DFT results

Calculations on Sn3SiS8 [C2] with PET-OMAD-S (machine-learned potential) yield a unit-cell volume of 631.4 Å³, a number of formula units Z of 2 and a volume per atom of 26.31 Å³.
With DFT-r2SCAN, we obtain for CdGa2Se4 [P-42m] a unit-cell volume of 182.4 Å³ and a number of atoms in the cell of 7.